Calculated properties

Calculations on hexagonal silicon carbide (SiC) (P-6m2, #187) with PET-MAD-S 1.6 (machine-learned potential) yield a unit cell volume of 17.31 Å³ and a number of formula units Z of 1.

Calculations on monoclinic Zr3TiNb2N6 (C2/m, #12) with r²SCAN-L yield a unit cell volume (24 atoms) of 270.7 Å³.

Calculations on monoclinic Ta9SnPb2 (C2/m, #12) with r²SCAN yield a unit cell volume (24 atoms) of 453.4 Å³.

Calculations on zinc(II) oxide (ZnO) with GGA-PBEsol yield a unit cell volume of 47.44 Å³ and a number of atoms in the cell of 4.

Calculations on CaPb2SnTe3S (Pm) with r²SCAN yield a unit cell volume (Z = 1) of 258.1 Å³.

With SevenNet-l3i5 (machine-learned potential), we obtain for YNi (Pm-3m) a unit cell volume of 39.42 Å³ and a number of formula units Z of 1.

Calculations on monoclinic NaAsS2 (P21/c, #14) with rev-vdW-DF2 yield a unit cell volume (16 atoms) of 369.9 Å³.

Calculations on monoclinic Zr2HS3Br3 (Cm, #8) with r²SCAN+rVV10 yield a unit cell volume of 456.8 Å³ and a number of formula units Z of 2.

Calculations on tetragonal Ti3NbFe2 (P4/mmm, #123) with SevenNet-0 (machine-learned potential) yield a unit cell volume of 87.74 Å³ and a number of atoms in the cell of 6.

Calculations on KIO4 (I41/a) with r²SCAN yield a unit cell volume (24 atoms) of 411.4 Å³ and a volume per atom of 17.14 Å³.

With DFT-LDA, we obtain for tetragonal ZrVRu2 (P4/mmm, #123) a unit cell volume (Z = 1) of 59.19 Å³ and a volume per atom of 14.80 Å³.

Calculations on sphene (calcium titanium silicate) (C2/c, #15) with PBEsol, at 300 K with vibrations, on the crystal relaxed again in that yield a unit cell volume (Z = 4) of 369.9 Å³ and a volume per atom of 11.56 Å³.